crystal, symmetry, system, functional, remark, result
Nb2Li8O9, P-1, "Li_{Nb} center, 2i position, fractional coordinates 0.14, 0.12, 0.86", r2SCAN with HSE06 band edges, further charges may be stable, free-to-bound emission linewidth at 300 K (electron capture in charge state -1) 0.83 eV
PuYO2Te, I4mm, -, r2SCAN, -, Y-site V_zz 7.92 ×10²¹ V/m²; asymmetry parameter η of the Y EFG tensor 0.00; O-site V_zz -0.97 ×10²¹ V/m²; asymmetry parameter η of the O EFG tensor 0.24; magnitude of e²qQ/h at the O site 0.602 MHz; highest nuclear quadrupole resonance frequency of oxygen 0.179 MHz
ScYTeO6, P-31c, -, r2SCAN, -, Te-site V_zz 1.61 ×10²¹ V/m²; asymmetry parameter η of the Te EFG tensor 0.00; O-site V_zz 10.5 ×10²¹ V/m²; asymmetry parameter η of the O EFG tensor 0.28; magnitude of e²qQ/h at the O site 6.47 MHz; highest nuclear quadrupole resonance frequency of oxygen 1.91 MHz
Al2ZnMgY4, R-3m, -, r2SCAN, -, unscreened plasma frequency 2.87 eV; rms band velocity at the Fermi level 3.69 ×10⁵ m/s; product of electrical resistivity ρ and carrier mean free path λ 23.8 ×10⁻¹⁶ Ω m²; lowest Drude plasma frequency 2.76 eV; plasma frequency along the direction where it is highest 3.08 eV; resistivity–mean free path product along the best axis 21.8 ×10⁻¹⁶ Ω m²
CeBaCs2O4, P2/m, -, r2SCAN, -, m*_h (4° off [10−1]) 0.62 m_0; hole effective mass along [101] 6.0 m_0; m_h* (∥ b) 25 m_0
Ir3RhFe2, Cmcm, -, r2SCAN, -, computed E_gap 0.00 eV
AgAu3Al, P21/c, -, r2SCAN, -, D(E_F) with spin-orbit interaction 0.28 per eV per atom
La5Pt2Al3, Cmcm, -, r2SCAN, -, mean atomic volume 27.3 Å3/atom
BiAgBaTe3, P2_1/m, -, r2SCAN + spin-orbit coupling, "The undoped crystal's own electrons and holes change the coefficient by 10 μV/K or more up to 10¹⁸ per cm³ at 300 K, up to 10¹⁹ at 600 K and up to 10²⁰ at 900 K, and the second set's often at heavier doping and lower temperature too. Those values, of which some even have their sign reversed, hang on the gap, and on giving electrons and holes the same relaxation time. r2SCAN usually makes a gap too narrow. HSE06 gives these bands a gap of 0.54 eV", "thermopower S (undoped, best-conducting direction, 300 K) -251 μV K⁻¹; thermopower S (undoped, best-conducting direction, 600 K) -134 μV K⁻¹; thermopower S (undoped, best-conducting direction, 900 K) -96 μV K⁻¹; intrinsic S at T = 300 K along the principal axis with the second-largest σ -466 μV K⁻¹; intrinsic S at T = 600 K along the principal axis with the second-largest σ -292 μV K⁻¹; intrinsic S at T = 900 K along the principal axis with the second-largest σ -223 μV K⁻¹"
Zr2Te3, P2_1/m, -, r2SCAN+rVV10, "metallic, and in good metals electrons carry most of the heat", B/G ratio 1.60; longitudinal elastic wave velocity (v_l) 3.67 km/s; sound velocity v_T (shear mode) 2.14 km/s; mean sound velocity v_m 2.38 km/s; θ_Debye 232 K; lower limit of lattice thermal conductivity 0.47 W/(m K)
B2 GaNi, -, "(111)-oriented surface, terminated by Ni over Ga", r2SCAN, -, electron work function 4.55 eV
Cd2MgTe3, P3m1, -, PBEsol, doubtful, static relative permittivity 10.3